Simulation summary

| crystal | space group | method | result |
|---|---|---|---|
| Al$_7$Cu$_5$Eu | No. 44 | r2SCAN | energy above hull 0.0 meV/atom; cohesive energy 3.94 eV/atom; states at Fermi level 0.29 per eV per atom; unenhanced Sommerfeld coefficient 9.0 mJ/(mol K²); density 5.67 g/cm³ |
| CuPdV$_3$ | No. 107 | r2SCAN | energy above hull 0.0 meV/atom; cohesive energy 4.53 eV/atom; states at Fermi level 0.84 per eV per atom; unenhanced Sommerfeld coefficient 9.85 mJ/(mol K²); density 7.99 g/cm³ |
| Al$_8$Ga$_2$Pt | No. 12 | r2SCAN | energy above hull 137 meV/atom; cohesive energy 3.81 eV/atom; states at Fermi level 0.28 per eV per atom; unenhanced Sommerfeld coefficient 7.2 mJ/(mol K²); density 4.83 g/cm³; formation energy with spin-orbit coupling -0.162 eV/atom |
| NiB4 | Cm | r2SCAN | energy above hull 112 meV/atom; cohesive energy 5.87 eV/atom; states at Fermi level 0.19 per eV per atom; unenhanced Sommerfeld coefficient 2.30 mJ/(mol K²); density 4.49 g/cm³ |